Crystal	Symmetry	System	Theory	Remark	Surface energy [J/m²]
monoclinic CsNO2(11-1) surface	#8	-	r2SCAN+rVV10	-	0.17
ThBi2	P4/nmm	(001) surface	DFT (PBE)	-	0.52
monoclinic MoNb2W2(100) surface	#12	19.4 Å thin film	DFT (PBEsol)	doubtful: it includes the strain energy of another functional's geometry	3.14
orthorhombic HfO4Si(010) surface	#65	12.9 Å thin film	DFT (PBE)	doubtful: it includes the strain energy of another functional's geometry	1.06